Computed values

ordered YMg0.5Zn0.5Sn [Immm]; r²SCAN; unit-cell volume 291.7 Å³; number of atoms in the cell 12
rock-salt HfC; PBE; unit-cell volume (8 atoms) 101.0 Å³
Cs3CaNp2O9 [P3m1]; r2SCAN+U; unit-cell volume (15 atoms) 256.5 Å³
A15 Mo3Os [Pm-3n]; r²SCAN; unit-cell volume (Z = 2) 122.7 Å³
CuTaN2 [R-3m]; rSCAN; unit-cell volume (hexagonal axes, Z = 3) 128.2 Å³
Fe4Pd3Pt [Pmma]; r²SCAN; unit-cell volume (Z = 2) 220.2 Å³
ordered ZnSe0.5Te0.5 [P-4m2]; MACE-MPA-0 (machine-learned potential); unit-cell volume (4 atoms) 107.0 Å³
C10H14N4O3 [P-1]; rVV10; unit-cell volume 571.2 Å³; number of atoms in the cell 62; volume per atom 9.213 Å³
TiTaMn4 [F-43m]; r²SCAN; unit-cell volume (24 atoms) 325.9 Å³
CuInS2 [Pmn21]; PBEsol; unit-cell volume (Z = 2) 166.7 Å³; volume per atom 20.84 Å³
MgPd5 [R32]; EAM (force field); unit-cell volume (hexagonal axes) 280.8 Å³; number of formula units Z 3
TaZr2W3C3 [P3m1]; r²SCAN; unit-cell volume 125.5 Å³; number of formula units Z 1; volume per atom 13.95 Å³
Cu8LiZn5 [C2/m]; PET-MAD-S 1.6 (machine-learned potential); unit-cell volume 342.3 Å³; number of atoms in the cell 28; volume per atom 12.22 Å³
LaPt4Al3 [R-3m]; HISS; unit-cell volume (hexagonal axes) 421.6 Å³; number of formula units Z 3
CaAlSnH [P3m1]; LDA; unit-cell volume 76.70 Å³; number of atoms in the cell 4
Mg5NiPd2In2 [P4/mbm]; r²SCAN; unit-cell volume 374.2 Å³; number of atoms in the cell 20
GaAl2PAs2 [Cm]; PBEsol; unit-cell volume (Z = 2) 263.2 Å³
PdTe2 [Pa-3]; PET-MAD-S 1.6 (machine-learned potential); unit-cell volume 303.5 Å³; number of formula units Z 4
Ba3Sr3PbSnO2 [P-4m2]; LDA; unit-cell volume 283.6 Å³; number of atoms in the cell 10; volume per atom 28.36 Å³
NbMnFe4 [F-43m]; r²SCAN; unit-cell volume 315.6 Å³; number of formula units Z 4
Ga7As2Sb5 [R3m]; r²SCAN; unit-cell volume (hexagonal axes, Z = 3) 1138 Å³; volume per atom 27.11 Å³
Mg3Cd2ZnS6 [P-4m2]; PBEsol; unit-cell volume 271.8 Å³; number of atoms in the cell 12; volume per atom 22.65 Å³
Ru4NiSi5 [C2/m]; PET-OMat-S (machine-learned potential); unit-cell volume (20 atoms) 249.6 Å³
Pb4CdS5 [Immm]; MACE-MPA-0 (machine-learned potential); unit-cell volume (20 atoms) 518.3 Å³